KRb3Pd2H4 (Amm2) by PBEsol -> electron effective mass m* 0.31 m_0
Sr2MnI6 (P-31m) by r2SCAN+rVV10 (remark: doubtful) -> electron effective mass m* 1.93 m_0
CaYbGe2N4 (I-4) by r2SCAN -> electron effective mass m* 0.38 m_0
Li3Ni4SbO8 (C2/m) by r2SCAN+rVV10 -> electron effective mass m* 1.89 m_0